Within r2SCAN+rVV10, tetragonal NiK2Br2Cl2 (No. 139) is found to have a cell volume V of 367.8 Å³ and a number of atoms in the cell of 14.
tetragonal ZnO (No. 87) was studied in DFT (LDA), where its unit-cell volume (16 atoms) equals 217.4 Å³.
orthorhombic Bi2RbBrF6 (No. 65) was studied in r2SCAN+rVV10, where its unit cell volume equals 373.0 Å³, its number of atoms in the cell equals 20 and its volume per atom equals 18.65 Å³.
Within DFT-PBEsol, rhombohedral NiIr3 (No. 166) is found to have a volume of the unit cell (hexagonal axes) of 159.6 Å³ and a number of atoms in the cell of 12.
Within DFT-r2SCAN, triclinic Ta11O2 (No. 1) is found to have a cell volume V (Z = 2) of 418.6 Å³.
Within DFT-HSE06, cubic Ti3GeO (No. 221) (remark: doubtful) is found to have a unit-cell volume (Z = 1) of 68.75 Å³.
Within DFT-PBEsol, monoclinic Be2MgSe3 (No. 9) is found to have a cell volume V of 470.2 Å³ and a number of atoms in the cell of 24.
hexagonal Cu2Si (No. 194) was studied in DFT-r2SCAN, where its volume of the conventional unit cell (Z = 2) equals 73.68 Å³ and its volume per atom equals 12.28 Å³.
Within r2SCAN+rVV10, rhombohedral SnGaSe (No. 166) is found to have a unit-cell volume (hexagonal axes) of 506.5 Å³, a number of formula units Z of 6 and a volume per atom of 28.14 Å³.
Within DFT-r2SCAN, monoclinic Zr4Ca2C3O3 (No. 11) is found to have a conventional cell volume (Z = 2) of 314.9 Å³ and a volume per atom of 13.12 Å³.
monoclinic Au5Sr12N2 (No. 12) was studied in DFT-r2SCAN, where its volume of the conventional unit cell equals 1283 Å³, its number of atoms in the cell equals 38 and its volume per atom equals 33.76 Å³.
Within DFT-r2SCAN, perovskite-type YRh3B (Pm-3m) is found to have a unit-cell volume of 72.80 Å³ and a number of atoms in the cell of 5.
Within DFT-PBEsol, orthorhombic Al2Cu2PtIrHf2 (No. 42) is found to have a cell volume (64 atoms) of 982.5 Å³ and a volume per atom of 15.35 Å³.
orthorhombic TlOBr (No. 59) was studied in vdW-DF3-opt2, where its unit cell volume (6 atoms) equals 139.5 Å³.
Within rVV10, monoclinic Ti2NbTe6 (No. 12) is found to have a unit cell volume of 515.9 Å³, a number of formula units Z of 2 and a volume per atom of 28.66 Å³.
Within DFT-PBEsol, trigonal AlGa2YN4 (No. 156) is found to have a volume of the conventional unit cell (Z = 1) of 100.9 Å³.
triclinic Hg4Cd2Te3SSe2 (No. 1) was studied in DFT-PBEsol, where its cell volume V equals 368.5 Å³ and its number of atoms in the cell equals 12.
tetragonal RuZrSr2O6 (No. 123) was studied in DFT (LDA) (remark: doubtful), where its cell volume equals 126.5 Å³, its number of formula units Z equals 1 and its volume per atom equals 12.65 Å³.
orthorhombic CoLiGeO4 (No. 74) was studied in r2SCAN+U, where its unit-cell volume (28 atoms) equals 260.7 Å³.
Within DFT-r2SCAN, Ce2Pd4CuGa3 (P-4m2) (remark: doubtful) is found to have a unit cell volume (Z = 1) of 188.6 Å³.
Within DFT-r2SCAN, monoclinic MoLa2O6 (No. 15) is found to have a volume of the unit cell of 487.8 Å³ and a number of atoms in the cell of 36.
tetragonal Sn2Cr (No. 139) was studied in DFT (LDA), where its unit cell volume (6 atoms) equals 105.9 Å³.
orthorhombic In2TeS (No. 46) was studied in DFT-r2SCAN, where its cell volume (16 atoms) equals 477.4 Å³.
Within AM05, rhombohedral Ag3NO3S (No. 161) is found to have a unit cell volume (hexagonal axes, 48 atoms) of 697.4 Å³ and a volume per atom of 14.53 Å³.
hexagonal In4AuNiLa12 (No. 189) was studied in optPBE-vdW, where its volume of the unit cell (Z = 1) equals 575.0 Å³.
NbCrF6 (P4/mmm) was studied in DFT-PBEsol (remark: doubtful), where its unit-cell volume (Z = 1) equals 128.6 Å³.
orthorhombic HgSrTeS (No. 36) was studied in vdW-DF-cx, where its cell volume V (Z = 4) equals 459.5 Å³.
monoclinic SnPb2SSe2 (No. 8) was studied in DFT-PBEsol, where its unit cell volume (Z = 2) equals 321.1 Å³.
Within DFT-PBE, CdIn (P-6m2) is found to have a volume of the conventional unit cell of 51.30 Å³, a number of formula units Z of 1 and a volume per atom of 25.65 Å³.
Within DFT-r2SCAN, trigonal VCuRb2Cl6 (No. 164) is found to have a unit-cell volume of 251.2 Å³ and a number of atoms in the cell of 10.
Zn2Ta2VO8 (C2/c) was studied in r2SCAN+U, where its unit cell volume (52 atoms) equals 590.7 Å³.
Os2RbO6 β-pyrochlore was studied in revPBE+D3, where its unit cell volume equals 1056 Å³, its number of formula units Z equals 8 and its volume per atom equals 14.66 Å³.